Simulation summary

crystal & symmetry & system & functional & result & lab value \\
\hline
O3-ScNaO$_{2}$ & R$\bar{3}$m & - & HSE06 & magnetic moment per atom 0.00 μB/atom & - \\
SrAu$_{2}$S$_{4}$O$_{16}$ & C2/c & - & r²SCAN+rVV10 & magnetic moment per atom 0.00 μB/atom & - \\
ScCu2GeSi & P4/nmm & compare: mixture & LDA against the same mixture & ΔE$_{LDA}$ vs. competing-phase mixture 27 meV atom⁻¹ & - \\
IrSbAs & P2$_{1}$/c & - & HSE06 & theoretical band gap E$_{g}$ 1.31 eV & IrSbAs (phase not stated): band gap = 0.4 eV (ceramic, thermal gap, approximate, from data up to 800 K, resistivity vs temperature) \\